Simulation summary

- GeHfZr in P-62m, no. 189: r²SCAN reflectance at 450 nm 38 %, reflectance at 550 nm 62 %, reflectance at 633 nm 59 %, reflectance at 650 nm 59 %
- AuBaP in P63/mmc, no. 194, hole transport: r2SCAN + SOC (remark: The undoped crystal's own electrons and holes change the coefficient by 10 μV/K or more up to 10²⁰ per cm³ at 300 K, up to 10²⁰ at 600 K and up to 10²⁰ at 900 K, and the second set's often at heavier doping and lower temperature too. Those values, of which some even have their sign reversed, hang on the overlap, and on giving electrons and holes the same relaxation time. r2SCAN can close a real gap) peak relaxation-time-normalized power factor at room temperature 3.5 ×10¹⁰ W/(m K² s), peak relaxation-time-normalized power factor at 600 K 14 ×10¹⁰ W/(m K² s), peak relaxation-time-normalized power factor at 900 K 28 ×10¹⁰ W/(m K² s)
- TiMn3Ga2C2 in P3m1: r²SCAN unscreened free-electron (Drude) plasma energy 2.50 eV, lowest of the three principal unscreened plasma energies 1.60 eV, energy of the lowest-lying plasmon 13.58 eV, opaque-surface solar absorptance α_sol 46 %, light transmittance τv of a 10 nm layer 18 %, hyperbolic spectral bandwidth Δ(ħω) 0.00 eV
- H7Mg3Tc in P63/mmc, no. 194: HSE06 theoretical smallest direct gap 3.83 eV, theoretical fundamental gap including spin–orbit effects 3.78 eV
- Bi25GaO39 in P1, no. 1, substitutional Cl on the O site, on the 1a site, fractional coordinates 0.16, 1.0, 0.71: r2SCAN with HSE06 band edges (-/+) transition level above the valence band 2.85 eV, (-/+) transition level below the conduction band 0.58 eV
- L10 GaTi in P4/mmm, no. 123: r²SCAN imaginary part of the dielectric constant due to interband transitions at 3 eV 14, imaginary part of the dielectric constant due to interband transitions at 5 eV 14
- C28H29NO5 in P1, no. 1: r2SCAN+rVV10 theoretical band gap 3.4 eV
- AmBrO, free-standing 2D crystal, biaxially strained in plane by +1.5%: PBEsol+U E_vac − E_CBM 4.9 eV
- Ba3PSb in P21/c, no. 14: r2SCAN+rVV10 shifted to the HSE06 gap theoretical E_onset − Eg 0.15 eV, direct optical absorption onset E_onset at 10 μm⁻¹ 1.82 eV, coefficient of direct absorption for 589 nm light 28 per μm, ideal solar cell efficiency for a 0.5 μm thick absorber with direct absorption only 28.5 %
- BaFeO8Se2 in P-1, no. 2: r2SCAN+U shifted to the HSE06 gap refractive index in the long-wavelength limit 1.83, optical dielectric constant 3.34, refractive index at 589 nm 1.86, long-wavelength Δn 0.057, birefringence value (Δn) at λ = 589 nm 0.064, Abbe number Vd 37
- Nb3S6Y in P63/mcm, no. 193, temperature: 600 K: r²SCAN median group speed of heat-carrying modes in the direction of poorest heat conduction 2.2 km/s, median heat-carrier lifetime in the least thermally conductive direction 11 ps
- In6ScTi5 in Immm, no. 71: r²SCAN indium 5p occupation number per atom 2.5, band center ε_5p − EF of occupied In states -3.15 eV
- O12P3TaTi in R3c, no. 161, temperature: 300 K: r²SCAN CV per unit volume 1.91 MJ/(m³ K)
- Fm-3m Mg2Sn(110) on P21/m HfSe3(001): r2SCAN+rVV10 ideal work of separation (W_sep) 0.72 J m-2, minimum interfacial distance 2.70 Å, interfacial dipole -1.21 eV
- largely disordered Ti3Ni electrode on a-ZrO2, with 4.5 O/nm² at the interface: r2SCAN with HSE06 band edges (remark: a learned potential made the glass; doubtful) Schottky barrier height for holes 4.272 eV
- SrPbC4N4S4 in C2: BEEF-vdW theoretical minimum direct band gap 2.967 eV
- Ag12In5Sr2 in R-3m, no. 166: r²SCAN E_form -0.2 eV/atom
- CaSe(100) deposited on As2Se3(010): r2SCAN+rVV10 with HSE06 band edges hole barrier from CaSe into As2Se3 0.266 eV, electron barrier from As2Se3 into CaSe 1.15 eV
- NbRu4VZn2 in P4/mmm, no. 123, -0.5% uniaxial strain parallel to [110]: r²SCAN density of electronic states g(E) within roughly 0.2 eV on either side of the Fermi level 0.571 states/eV per atom, strain energy per atom 0.329 meV per atom, stress along the uniaxial loading direction (positive for tension) -1.550 GPa
- In2Pt9Sb in P4/mmm, no. 123, 121Sb Mössbauer spectroscopy: r²SCAN δIS (Sb, rel. to InSb) 0.40 mm/s, Mössbauer quadrupole coupling of antimony -0.22 mm/s, antimony electric field gradient (Vzz) 0.50 ×10²¹ V/m², Sb-site field-gradient asymmetry parameter 0.00
- ScSnTi2 in Cmcm, no. 63: r²SCAN resistivity–mean free path product along the worst axis 117 ×10⁻¹⁶ Ω m²
- film of ThNiSn(110) on Sb2Se3(100): r2SCAN+rVV10 ideal work of separation (W_sep) 1.59 J m-2, minimum interfacial distance 2.45 Å, interfacial dipole -0.926 eV
- Cu2In3La2 in C2/m, no. 12: r²SCAN absorption cross section per unit volume of a small sphere in water from 400 to 700 nm 17 μm²/μm³, absorption cross section per unit volume of a small sphere in water from 700 to 1350 nm 4.6 μm²/μm³
- C4Eu8I9N7 in P3m1, no. 156: r2SCAN+rVV10 nitrogen 2p occupation number per atom 3.8, DOS-weighted average of E − E_VBM over occupied N 2p states -6.02 eV, iodine 5p occupation number per atom 5.3, DOS-weighted average of E − E_VBM over occupied I 5p states -4.16 eV